Simulation summary

| compound | space group | method | result |
|---|---|---|---|
| cubic Pt<sub>2</sub>In<sub>2</sub>O<sub>7</sub> | Fd-3m | r²SCAN | E<sub>hull</sub> 0.0 meV/atom; cohesive energy 4.57 eV per atom; crystallographic density D<sub>x</sub> 9.74 g/cm3; formation energy with SOC -1.306 eV per atom |
| SrPuN2 | R-3m | r²SCAN | E<sub>hull</sub> 0.0 meV/atom; cohesive energy 4.98 eV per atom; crystallographic density D<sub>x</sub> 9.04 g/cm3; formation energy with SOC -1.325 eV per atom |
| monoclinic GdB<sub>3</sub>O<sub>6</sub> | C2/c | r²SCAN | E<sub>hull</sub> 2 meV/atom; cohesive energy 6.91 eV per atom; crystallographic density D<sub>x</sub> 4.84 g/cm3 |
| Tl2ScCl5 | Cmcm | r2SCAN+rVV10 | E<sub>hull</sub> 99 meV/atom; cohesive energy 3.74 eV per atom; crystallographic density D<sub>x</sub> 3.92 g/cm3; formation energy with SOC -1.757 eV per atom |
| monoclinic C<sub>8</sub>H<sub>10</sub>CdCl<sub>2</sub>N<sub>4</sub> | Pc | r2SCAN+rVV10 | E<sub>hull</sub> 193 meV/atom; cohesive energy 4.54 eV per atom; crystallographic density D<sub>x</sub> 2.05 g/cm3 |
| rhombohedral Sr<sub>3</sub>NiIrO<sub>6</sub> | R-3c | r2SCAN+U | E<sub>hull</sub> 10 meV/atom; crystallographic density D<sub>x</sub> 6.82 g/cm3; formation energy with SOC -2.244 eV per atom |
| orthorhombic ScOF | Fddd | r²SCAN | E<sub>hull</sub> 35 meV/atom; cohesive energy 6.62 eV per atom; crystallographic density D<sub>x</sub> 3.81 g/cm3 |
| orthorhombic RbMgAsO<sub>4</sub>·6H<sub>2</sub>O | Pmn2<sub>1</sub> | r2SCAN+rVV10 | E<sub>hull</sub> 0.0 meV/atom; cohesive energy 3.89 eV per atom; crystallographic density D<sub>x</sub> 2.46 g/cm3 |